* ZrO2-SrO-Al2O3 glass (19.6 mol% SrO and 8.7 mol% Al2O3, balance ZrO2): r2SCAN+rVV10 (remark: a learned potential made the glass; this method failed its lab check; its conductivities tend to be low) harmonic (Allen-Feldman) thermal conductivity at 100 K 0.441 W/m-K, harmonic (Allen-Feldman) thermal conductivity at 150 K 0.620 W/m-K, harmonic (Allen-Feldman) thermal conductivity at 200 K 0.748 W/m-K, harmonic (Allen-Feldman) thermal conductivity at 250 K 0.838 W/m-K, harmonic (Allen-Feldman) thermal conductivity at 400 K 0.981 W/m-K, harmonic (Allen-Feldman) thermal conductivity at 500 K 1.02 W/m-K
* Sb0.5Se0.25S0.25 glass: r2SCAN+rVV10 (remark: a learned potential made the glass; this method failed its lab check; its conductivities tend to be low) harmonic (Allen-Feldman) thermal conductivity at 100 K 0.147 W/m-K, harmonic (Allen-Feldman) thermal conductivity at 150 K 0.158 W/m-K, harmonic (Allen-Feldman) thermal conductivity at 200 K 0.162 W/m-K, harmonic (Allen-Feldman) thermal conductivity at 250 K 0.164 W/m-K, harmonic (Allen-Feldman) thermal conductivity at 400 K 0.167 W/m-K, harmonic (Allen-Feldman) thermal conductivity at 500 K 0.168 W/m-K
* Ta2O5-BaO-TiO2-GeO2 glass (25 mol% Ta2O5, 21.2 mol% TiO2 and 15 mol% GeO2, balance BaO): r2SCAN+rVV10 (remark: a learned potential made the glass; this method failed its lab check; its conductivities tend to be low) harmonic (Allen-Feldman) thermal conductivity at 600 K 0.646 W/m-K
* Ga2O3-GeO2-WO3 glass (33.3 mol% Ga2O3 and 26.7 mol% WO3, balance GeO2): r2SCAN+rVV10 (remark: a learned potential made the glass; this method failed its lab check; its conductivities tend to be low) harmonic (Allen-Feldman) thermal conductivity at 100 K 0.340 W/m-K, harmonic (Allen-Feldman) thermal conductivity at 150 K 0.437 W/m-K, harmonic (Allen-Feldman) thermal conductivity at 200 K 0.498 W/m-K, harmonic (Allen-Feldman) thermal conductivity at 250 K 0.541 W/m-K, harmonic (Allen-Feldman) thermal conductivity at 400 K 0.613 W/m-K, harmonic (Allen-Feldman) thermal conductivity at 500 K 0.637 W/m-K
* Si0.58Y0.37Al0.05O0.82N0.65 glass: r2SCAN+rVV10 (remark: a learned potential made the glass; this method failed its lab check; its conductivities tend to be low) harmonic (Allen-Feldman) thermal conductivity at 600 K 1.03 W/m-K
* SiO2-Al2O3-CaO glass (23.5 mol% Al2O3 and 7.4 mol% CaO, balance SiO2): r2SCAN+rVV10 (remark: a learned potential made the glass; this method failed its lab check; its conductivities tend to be low) harmonic (Allen-Feldman) thermal conductivity at 600 K 1.11 W/m-K
* Sn0.63In0.29Ga0.08O1.815 glass: r2SCAN+rVV10 (remark: a learned potential made the glass; this method failed its lab check; its conductivities tend to be low) harmonic (Allen-Feldman) thermal conductivity at 600 K 0.940 W/m-K
* amorphous In81Ga19 oxide: r2SCAN+rVV10 (remark: a learned potential made the glass; this method failed its lab check; its conductivities tend to be low) harmonic (Allen-Feldman) thermal conductivity at 100 K 0.454 W/m-K, harmonic (Allen-Feldman) thermal conductivity at 150 K 0.596 W/m-K, harmonic (Allen-Feldman) thermal conductivity at 200 K 0.694 W/m-K, harmonic (Allen-Feldman) thermal conductivity at 250 K 0.760 W/m-K, harmonic (Allen-Feldman) thermal conductivity at 400 K 0.860 W/m-K, harmonic (Allen-Feldman) thermal conductivity at 500 K 0.889 W/m-K
* ZnO-SiO2 glass (25 mol% SiO2, balance ZnO): r2SCAN+rVV10 (remark: a learned potential made the glass; this method failed its lab check; its conductivities tend to be low) harmonic (Allen-Feldman) thermal conductivity at 600 K 0.762 W/m-K
* Al2O3-CaO-SiO2 glass (35.1 mol% Al2O3 and 17.6 mol% SiO2, balance CaO): r2SCAN+rVV10 (remark: a learned potential made the glass; this method failed its lab check; its conductivities tend to be low) harmonic (Allen-Feldman) thermal conductivity at 600 K 1.22 W/m-K
* Si0.52La0.25Zr0.23O1.56N0.21 glass: r2SCAN+rVV10 (remark: a learned potential made the glass; this method failed its lab check; its conductivities tend to be low) harmonic (Allen-Feldman) thermal conductivity at 600 K 0.836 W/m-K
* C–H glass (80 at.% C and 20 at.% H, 2.796 g/cm3): r2SCAN+rVV10 (remark: a learned potential made the glass; the glass is under strong stress; this method failed its lab check; its conductivities tend to be low) harmonic (Allen-Feldman) thermal conductivity at 100 K 0.437 W/m-K, harmonic (Allen-Feldman) thermal conductivity at 150 K 0.837 W/m-K, harmonic (Allen-Feldman) thermal conductivity at 200 K 1.25 W/m-K, harmonic (Allen-Feldman) thermal conductivity at 250 K 1.63 W/m-K, harmonic (Allen-Feldman) thermal conductivity at 400 K 2.47 W/m-K, harmonic (Allen-Feldman) thermal conductivity at 500 K 2.82 W/m-K
* Hf0.44Al0.29Si0.17Zr0.1O1.37N0.32 glass: r2SCAN+rVV10 (remark: a learned potential made the glass; this method failed its lab check; its conductivities tend to be low) harmonic (Allen-Feldman) thermal conductivity at 600 K 0.937 W/m-K
* Hf0.79Al0.21O1.7N0.13 glass: r2SCAN+rVV10 (remark: a learned potential made the glass; this method failed its lab check; its conductivities tend to be low) harmonic (Allen-Feldman) thermal conductivity at 100 K 0.392 W/m-K, harmonic (Allen-Feldman) thermal conductivity at 150 K 0.550 W/m-K, harmonic (Allen-Feldman) thermal conductivity at 200 K 0.675 W/m-K, harmonic (Allen-Feldman) thermal conductivity at 250 K 0.769 W/m-K, harmonic (Allen-Feldman) thermal conductivity at 400 K 0.926 W/m-K, harmonic (Allen-Feldman) thermal conductivity at 500 K 0.976 W/m-K
* La2O3-HfO2-PbO glass (33.3 mol% La2O3 and 13.3 mol% PbO, balance HfO2): r2SCAN+rVV10 (remark: a learned potential made the glass; this method failed its lab check; its conductivities tend to be low) harmonic (Allen-Feldman) thermal conductivity at 600 K 0.791 W/m-K
* Al2O3-B2O3-CaO-SiO2 glass (28.1 mol% Al2O3, 27.3 mol% SiO2 and 15.8 mol% B2O3, balance CaO): r2SCAN+rVV10 (remark: a learned potential made the glass; this method failed its lab check; its conductivities tend to be low) harmonic (Allen-Feldman) thermal conductivity at 600 K 1.05 W/m-K